We ran GGA-PBEsol on BaPb5ZrO8 (Immm) and found that its directionally averaged hole effective mass (harmonic mean) is 0.362 m₀. When LaPdHg (P-62m) is calculated with r²SCAN, the DOS at EF is 0.70 per eV per atom. When Ni4CuGa3 (P4/mmm) is calculated with r²SCAN, the ħω_p (intraband, unscreened) is 5.79 eV, the unscreened plasma energy (minimum over polarisation directions) is 5.17 eV, the lowest plasmon energy is 16.73 eV, the plasmonic quality factor −ε1/ε2 at 633 nm is 0.38, the solar absorptance of an opaque sample is 38 % and the visible light transmission (VLT) through a 10 nm film is 34 %. When CaAu6Sn2 (P4/mmm) is calculated with r²SCAN, the ħω_p (intraband, unscreened) is 5.20 eV, the unscreened plasma energy (minimum over polarisation directions) is 4.53 eV, the lowest plasmon energy is 10.22 eV, the plasmonic quality factor −ε1/ε2 at 633 nm is 0.07, the solar absorptance of an opaque sample is 34 % and the visible light transmission (VLT) through a 10 nm film is 20 %. When Fe15O16 (P1) is calculated with r2SCAN+U, the E_form is -1.4 eV atom⁻¹. We ran r2SCAN+rVV10 on an AlB2-type ThNi2(10-11)/orthorhombic Cu2SnTe3(121) junction and found that its ideal work of separation (W_sep) is 2.07 J/m2, its minimum interfacial distance is 2.45 angstrom and its Φ(ThNi2) − Φ(Cu2SnTe3) is -1.59 eV. When C15H14O7 (P21) is calculated with r2SCAN+rVV10, the E above hull is 265 meV/atom, the cohesive energy per atom is 5.03 eV atom⁻¹ and the mass density is 1.54 g/cm3. When LaYPd5Si2 (P4/mmm) is calculated with r²SCAN (remark: metallic, and in good metals electrons carry most of the heat), the B/G is 2.81, the speed of sound (longitudinal) is 4.72 km s⁻¹, the shear wave velocity is 2.32 km s⁻¹, the average elastic wave velocity vm is 2.60 km s⁻¹, the Debye temp. is 297 K and the κL,min is 0.76 W/mK.